Simulation summary

[HSE06+D3(BJ)] Sr4AgAs (P2/m): cell volume = 240.8 Å³, number of formula units Z = 1, volume per atom = 40.13 Å³
[r²SCAN+SOC] Zr2Ge (P4/nmm): cell volume = 121.0 Å³, number of formula units Z = 2, volume per atom = 20.16 Å³